{"formula": "Ag1 F1 Sr1 Te1", "sg": "#129", "case": "(100) surface, slab thickness = 10.7 Å", "xc": "DFT-PBEsol", "surface ionization potential (IP) [eV]": 3.34}
{"formula": "Al3 B1 N4", "sg": "#8", "case": "(010) surface", "xc": "DFT-r2SCAN", "surface ionization potential (IP) [eV]": 5.46}
{"formula": "B2 Ge1 O12 Sc2 Zr2", "sg": "#5", "case": "(100) surface", "xc": "DFT-r2SCAN", "surface ionization potential (IP) [eV]": 7.43}
{"formula": "At4 K3 Tl1", "sg": "#194", "case": "(21-30) surface", "xc": "r²SCAN+rVV10", "surface ionization potential (IP) [eV]": 5.25}
{"formula": "Ir1 La3 O7", "sg": "#63", "case": "(101) surface, terminated by O over O and O, from the bulk band edges", "xc": "DFT-r2SCAN", "surface ionization potential (IP) [eV]": 4.96}
{"formula": "Cd1 Na1 O4 V1", "sg": "#63", "case": "(110) surface, terminated by a half-occupied layer of Cd over O, from the bulk band edges", "xc": "DFT-r2SCAN", "surface ionization potential (IP) [eV]": 6.47}
{"formula": "Ca3 Mn1 Ni1 O6", "sg": "#167", "case": "(10-11) surface, terminated by Ca over O, from the bulk band edges", "xc": "r²SCAN+U", "surface ionization potential (IP) [eV]": 4.72}
{"formula": "CuMg5O6", "sg": "C2/m", "case": "(131) surface, ending in CuMg5O6 over CuMg5O6, from the bulk band edges", "xc": "DFT-r2SCAN", "surface ionization potential (IP) [eV]": 4.08}
{"formula": "trigonal SbI3", "case": "(0001) surface, terminated by 3 I over 2 Sb, from the bulk band edges", "xc": "DFT-HSE06", "surface ionization potential (IP) [eV]": 6.39}
{"formula": "Ag1 In1 Se1 Te1", "sg": "#9", "case": "(11-1) surface, terminated by Se over In, from the bulk band edges", "xc": "r²SCAN+rVV10", "surface ionization potential (IP) [eV]": 5.45}
{"formula": "SrW2O6", "sg": "C2/m", "case": "(111) surface, ending in 2 O over W, from the bulk band edges", "xc": "DFT-HSE06", "surface ionization potential (IP) [eV]": 4.92}
{"formula": "Mg1 O4 Rh1 Sc1", "sg": "#74", "case": "(101) surface, terminated by a half-occupied layer of Sc over Mg, from the bulk band edges", "xc": "DFT-HSE06", "surface ionization potential (IP) [eV]": 4.12}